Calculated properties

Q: What does PET-OMat-S (machine-learned potential) give for Al1 Co1 Ga1 Hf1 Ir2 Ti2 (I2<sub>1</sub>2<sub>1</sub>2<sub>1</sub>) (remark: doubtful: it relaxed to a cell whose proportions differ from the given one's by over 8%)?
A: The unit cell volume (32 atoms) is 487.3 Å³ and the volume per atom is 15.23 Å³.

Q: What does r2SCAN+rVV10 give for As1 Ca1 Pd1 (I4<sub>1</sub>md)?
A: The unit cell volume (Z = 12) is 763.2 Å³.

Q: What does r²SCAN give for Cu2 O3 (Fdd2)?
A: The unit cell volume is 392.0 Å³ and the number of atoms in the cell is 40.

Task: estimate the SevenNet-0 (machine-learned potential) result for Cs2 S2 Se1 (Cmc2<sub>1</sub>).
Answer: unit cell volume 760.6 Å³, number of atoms in the cell 20 and volume per atom 38.03 Å³

Q: What does r²SCAN give for Au2 Li4 Pb1 Sn1 (P-4m2)?
A: The unit cell volume is 141.4 Å³, the number of atoms in the cell is 8 and the volume per atom is 17.67 Å³.

Task: estimate the PBEsol result for coesite (SiO<sub>2</sub>).
Answer: unit cell volume 557.4 Å³, number of atoms in the cell 48 and volume per atom 11.61 Å³

Task: estimate the PBEsol result for Ag1 Ga4 Rh6 Zn1 (I4/mmm).
Answer: unit cell volume (Z = 2) 328.1 Å³ and volume per atom 13.67 Å³

Q: What does r²SCAN give for Ag2 Al1 Ga1 Te6 Zn2 (P1)?
A: The unit cell volume is 360.4 Å³, the number of formula units Z is 1 and the volume per atom is 30.03 Å³.

Q: What does r2SCAN+U give for Ag1 K1 O1 (I4/mmm)?
A: The unit cell volume (24 atoms) is 527.0 Å³ and the volume per atom is 21.96 Å³.

Task: estimate the r²SCAN result for Al1 Ba1 Hf1 La1 O6 (F-43m).
Answer: unit cell volume (40 atoms) 505.6 Å³ and volume per atom 12.64 Å³

Task: estimate the r2SCAN+rVV10 result for Hf2 S5 Se3 Sn1 Zr1 (P1).
Answer: unit cell volume (12 atoms) 292.8 Å³

Q: What does MACE-MPA-0 (machine-learned potential) give for Cs3 O2 Pt1 (P4<sub>2</sub>/mnm)?
A: The unit cell volume (12 atoms) is 350.2 Å³ and the volume per atom is 29.18 Å³.

Q: What does PBEsol give for Nb1 Ru2 Ti1 (Fm-3m)?
A: The unit cell volume (Z = 4) is 236.8 Å³ and the volume per atom is 14.80 Å³.

Task: estimate the rVV10 result for Pt3 S2 Se4 (P3m1).
Answer: unit cell volume (9 atoms) 187.5 Å³

Q: What does r2SCAN+U+rVV10 give for Ca4Cu3Am2O8Cl4 (I4/mmm)?
A: The unit cell volume is 622.9 Å³, the number of atoms in the cell is 42 and the volume per atom is 14.83 Å³.

Q: What does rev-vdW-DF2 give for Ca1 Mo2 O12 P2 Si1 (C2/c)?
A: The unit cell volume is 981.4 Å³, the number of atoms in the cell is 72 and the volume per atom is 13.63 Å³.

Q: What does LDA give for Br1 Cl1 Lu1 S2 Sc1 (Pmm2)?
A: The unit cell volume is 143.2 Å³, the number of atoms in the cell is 6 and the volume per atom is 23.86 Å³.

Q: What does r²SCAN give for Pd8ZnP2 (C2/m)?
A: The unit cell volume is 324.5 Å³, the number of atoms in the cell is 22 and the volume per atom is 14.75 Å³.

Q: What does GFN1-xTB (tight binding) give for C1 Ge3 Si4 (Pmm2)?
A: The unit cell volume is 155.2 Å³ and the number of formula units Z is 1.

Task: estimate the PBEsol result for InN (P42/mnm).
Answer: unit cell volume 129.8 Å³ and number of formula units Z 4

Q: What does SevenNet-0 (machine-learned potential) give for O2 Sb2 Te1 (I4/mmm)?
A: The unit cell volume is 191.5 Å³, the number of formula units Z is 2 and the volume per atom is 19.15 Å³.

Q: What does PBE+D3(BJ) give for Pt1 S5 Se1 Sn2 (P3m1)?
A: The unit cell volume is 190.5 Å³ and the number of formula units Z is 1.

Q: What does r²SCAN give for Ge1 Hf2 O2 (P2<sub>1</sub>/m)?
A: The unit cell volume (Z = 16) is 1205 Å³ and the volume per atom is 15.06 Å³.

Q: What does PBEsol give for PtCu6In (P-6m2)?
A: The unit cell volume (8 atoms) is 103.3 Å³.

Q: What does GFN1-xTB (tight binding) give for Co3Ni5Si8 (Pm)?
A: The unit cell volume is 210.2 Å³ and the number of formula units Z is 1.

Task: estimate the PBE result for Ag (Fm-3m).
Answer: unit cell volume 71.13 Å³ and number of atoms in the cell 4

Q: What does PBEsol give for Al1 In3 N7 Sc3 (Cm)?
A: The unit cell volume (Z = 2) is 318.1 Å³.

Task: estimate the Stillinger-Weber (force field) result for ordered HgS<sub>0.5</sub>Te<sub>0.5</sub> (P-4m2).
Answer: unit cell volume 116.3 Å³ and number of atoms in the cell 4

Q: What does r²SCAN give for B2 Ge1 O6 Sr1 (R-3)?
A: The unit cell volume (hexagonal axes, 30 atoms) is 324.6 Å³.

Q: What does PET-OMAD-S (machine-learned potential) give for AuPd3 (R-3m)?
A: The unit cell volume (hexagonal axes, Z = 3) is 181.7 Å³.

Task: estimate the PET-MAD-S 1.6 (machine-learned potential) result for F1 H2 Li3 (Immm).
Answer: unit cell volume (Z = 2) 96.10 Å³

Q: What does r²SCAN give for Ca8 Rh1 Zn2 (C2/m)?
A: The unit cell volume (22 atoms) is 668.8 Å³.